First-principles data

Compound & Symmetry & System & Functional & Result \\
\hline
In$_{6}$Ir & P4/mmm & pressure: 2 GPa & MACE-MPA-0 (machine-learned potential) & lowest optical phonon at the zone centre (negative if imaginary) 36.41 cm⁻¹ \\
BaSrBiVO6 & R3 & - & r²SCAN & lowest optical phonon at the zone centre (negative if imaginary) 102.0 cm⁻¹ \\
CdYCsSe$_{3}$ & Cmcm & - & GGA-PBEsol & lowest optical phonon at the zone centre (negative if imaginary) 33.95 cm⁻¹; mean lattice thermal conductivity at 300 K 0.953 W/(m K); mean lattice thermal conductivity at 300 K with a single isotope of each element 0.962 W/(m K) \\
ZrKCsF$_{6}$ & P312 & under biaxial strain of -4.5% in the (10$\bar{1}$0) plane, other dimensions fixed & r²SCAN & lowest optical phonon at the zone centre (negative if imaginary) -49.16 cm⁻¹; mean electronic relative permittivity 1.960; long-wavelength refractive index (mean over directions) 1.400 \\
kawazulite (Bi$_{2}$Te$_{2}$Se) & - & +5.4% [11$\bar{2}$0]/[1$\bar{1}$00] shear strain & r2SCAN+D3(BJ) & lowest optical phonon at the zone centre (negative if imaginary) 34.50 cm⁻¹ \\
TiWSe$_{3}$Te & P3m1 & - & rVV10 & lowest optical phonon at the zone centre (negative if imaginary) 13.02 cm⁻¹ \\
Ti3N2O3 & Cmcm & - & r²SCAN & lowest optical phonon at the zone centre (negative if imaginary) 128.0 cm⁻¹; mean electronic relative permittivity 7.724; long-wavelength refractive index (mean over directions) 2.779 \\
Re$_{8}$Mo & I4/mmm & - & r²SCAN & lowest optical phonon at the zone centre (negative if imaginary) -72.94 cm⁻¹ \\
BiCdBaK$_{2}$Sb & I2$_{1}$2$_{1}$2$_{1}$ & - & SevenNet-l3i5 (machine-learned potential) & lowest optical phonon at the zone centre (negative if imaginary) 13.45 cm⁻¹ \\
InSrNaF$_{6}$ & P312 & - & HSE06 & lowest optical phonon at the zone centre (negative if imaginary) 81.74 cm⁻¹ \\
Al$_{6}$PAs$_{2}$Sb$_{3}$ & P3m1 & - & PET-MAD-S 1.6 (machine-learned potential) & lowest optical phonon at the zone centre (negative if imaginary) 37.01 cm⁻¹; mean lattice thermal conductivity at 300 K 24.88 W/(m K); lattice thermal conductivity across the c axis at 300 K 29.00 W/(m K); lattice thermal conductivity along the c axis at 300 K 16.62 W/(m K); mean lattice thermal conductivity at 300 K with a single isotope of each element 25.18 W/(m K) \\
MgGeSb$_{2}$ & I$\bar{4}$2d & pressure: 1.5 GPa & LDA+SOC & lowest optical phonon at the zone centre (negative if imaginary) 30.76 cm⁻¹ \\